Within r2SCAN, Sc18Co8Ga4GeSi in #123 is found to have a volume of the unit cell (32 atoms) of 571.2 Å³. Within GFN1-xTB (tight binding), hcp Pt (remark: doubtful: it relaxed to a cell whose proportions differ from the given one's by over 8%) is found to have a volume of the unit cell (2 atoms) of 35.25 Å³ and a volume per atom of 17.63 Å³. Within PET-OMat-S (machine-learned potential), Zn3HgS4 in Cmmm is found to have a volume of the unit cell of 291.6 Å³, a number of atoms in the cell of 16 and a volume per atom of 18.22 Å³. B20 ReSi was studied in PBEsol, where its volume of the unit cell (8 atoms) equals 107.7 Å³. RhBO3 in #167 was studied in LDA, where its volume of the unit cell (hexagonal axes, 30 atoms) equals 258.7 Å³. Cs2Cu3VF12 in #12 was studied in r2SCAN+U, where its volume of the unit cell (Z = 2) equals 567.4 Å³. Within WC, CrB-type ScSi is found to have a volume of the unit cell of 141.9 Å³ and a number of atoms in the cell of 8. Within r2SCANh, AgZn2InS4 in #82 is found to have a volume of the unit cell (16 atoms) of 349.1 Å³.